Computed values

HSE06 with spin–orbit coupling predicts that gallium arsenide/magnesium sulfide, pseudomorphic on GaAs(110) has a ΔEv (GaAs relative to MgS) of 2.693 eV, a calculated band gap of GaAs of 1.304 eV and a calculated band gap of MgS of 4.532 eV.

HSE06 with spin–orbit coupling predicts that In0.1875Ga0.8125N/Al0.0625Ga0.9375N on GaN(10−10) (remark: this method failed a lab check: barrier for holes) has a ΔEv (In0.1875Ga0.8125N relative to Al0.0625Ga0.9375N) of 0.284 eV.

a dielectric-dependent hybrid with spin–orbit coupling gives K0.5Na0.5TaO3/yttrium scandate, pseudomorphic on Ba0.5Pb0.5TiO3(001) a ΔEv (K0.5Na0.5TaO3 relative to YScO3) of -0.122 eV, a calculated band gap of K0.5Na0.5TaO3 of 3.91 eV and a calculated band gap of YScO3 of 6.64 eV.

HSE06 with spin–orbit coupling predicts that HgMgSe (Hg fraction 0.1875)/GaPSb (Sb fraction 0.8125), pseudomorphic on InP(110) has a ΔEv (Hg0.1875Mg0.8125Se relative to GaP0.1875Sb0.8125) of -1.950 eV, a calculated band gap of Hg0.1875Mg0.8125Se of 2.463 eV and a calculated band gap of GaP0.1875Sb0.8125 of 0.768 eV.